DFT results

At the optPBE-vdW level, Mn₂Al (space group I4/mmm) shows a unit cell volume (6 atoms) of 69.72 Å³. At the PBEsol level, Cd₂BaP₂ (space group I4/mmm) shows a unit cell volume (Z = 2) of 237.6 Å³ and a volume per atom of 23.76 Å³. According to PBEsol, Ni2In-type dimagnesium stannide (space group P6₃/mmc) has a unit cell volume (6 atoms) of 134.5 Å³. At the PBEsol level, ZnTe (space group P6422) shows a unit cell volume (6 atoms) of 150.7 Å³ and a volume per atom of 25.11 Å³.